Computed values

| crystal | symmetry | functional | result |
|---|---|---|---|
| Ti3CuZn2 | P4mm | PET-OMat-S (machine-learned potential) | unit cell volume (6 atoms) 91.79 Å³ |
| ordered Hf0.25Ti0.75O2 | Pmmm | PBEsol | unit cell volume (12 atoms) 114.1 Å³; volume per atom 9.512 Å³ |